{"formula": "BaGa2Te2Se2", "sg": "Cccm", "xc": "r2SCAN+rVV10 shifted to the HSE06 gap", "calculated onset above band gap [eV]": 0.90, "onset of direct absorption at 10 per μm [eV]": 2.82, "direct absorption at 589 nm [per μm]": 0.014, "efficiency of an ideal solar cell 0.5 μm thick by direct absorption [%]": 5.9}